monoclinic Y2Cr2C3 (space group C2/m, No. 12)
functional: r²SCAN with spin–orbit coupling
chromium orbital moment m_orb for the [1 0 −0.95] spin direction: -0.014 Bohr magnetons
Cr orbital magnetic moment (spin quantization axis along b): -0.011 Bohr magnetons

CdSeO4 (space group Pmn21)
functional: DFT (r2SCAN)
Fröhlich coupling constant α for electrons: 2.03
electron polaron binding energy Ep: 88 meV
electron polaron effective mass: 0.52 m_e
Fröhlich coupling constant α for holes: 7.45
mean LO phonon frequency ωLO: 42 meV